Calculated properties

compound & symmetry & theory & result \\
\hline
TiAuAl & P63/mmc & MS-PBEl & cell volume (Z = 2) 97.21 Å³; volume per atom 16.20 Å³ \\
KRbGe2I6 & P21, no. 4 & r²SCAN & cell volume 799.0 Å³; number of atoms in the cell 20 \\
Fe2MnSiGe & Pm, no. 6 & PET-OMat-S (machine-learned potential) & volume of the unit cell (20 atoms) 255.3 Å³ \\
Ge(SeO3)2 & P21/c & r²SCAN & cell volume (18 atoms) 254.9 Å³ \\
CoTi2Sb & P21/m, no. 11 & r²SCAN & unit cell volume (Z = 2) 135.7 Å³ \\
Al5P3BiSb & R3m, no. 160 & HISS & conventional cell volume (hexagonal axes, 30 atoms) 717.9 Å³; volume per atom 23.93 Å³ \\
bct indium metal & - & PBE+D3 & cell volume (2 atoms) 53.41 Å³; volume per atom 26.71 Å³ \\
MoWTa2 & P4mm, no. 99 & PET-OMAD-S (machine-learned potential) & unit cell volume 66.01 Å³; number of atoms in the cell 4; volume per atom 16.50 Å³ \\
Fe2MnBa3O9 & R3m, no. 160 & r²SCAN & volume of the unit cell (hexagonal axes) 587.7 Å³; number of atoms in the cell 45 \\
InPdNb2 & Pmma, no. 51 & r²SCAN & unit-cell volume 142.2 Å³; number of formula units Z 2; volume per atom 17.77 Å³ \\
Fe2PtNi9 & P-3m1 & GGA-PBE & unit cell volume (Z = 1) 138.1 Å³ \\
VSbS3 & P3m1, no. 156 & rev-vdW-DF2 & volume of the unit cell 115.2 Å³; number of atoms in the cell 5; volume per atom 23.05 Å³ \\
CaMgSi (calcium magnesium silicide) & Pnma, no. 62 & optB88-vdW & unit cell volume 271.2 Å³; number of formula units Z 4 \\
rock-salt zirconium(III) nitride & - & PBE0 & unit cell volume (8 atoms) 94.96 Å³; volume per atom 11.87 Å³ \\
TaRhNi4 & F-43m & rMS-RPBEl & cell volume V 286.3 Å³; number of formula units Z 4 \\
HfPd2Te3 & P21/m, no. 11 & r2SCAN+rVV10 & unit-cell volume (Z = 2) 305.9 Å³; volume per atom 25.49 Å³ \\